DFT results

At the r2SCAN+rVV10 level, a native Ag interstitial in AgIn3P2Te2 (No. 115) (remark: may include the filling of a band) shows an interstitial silver binding energy of -1.29 eV.